* monoclinic F6 K3 Lu1 (C2/m, No. 12): r2SCAN+SOC valence-band spin-splitting energy 0.00 meV, spin-splitting parameter α of the valence band 0.00 eV Å, conduction band spin-splitting energy 0.00 meV, spin-splitting parameter α of the conduction band 0.00 eV Å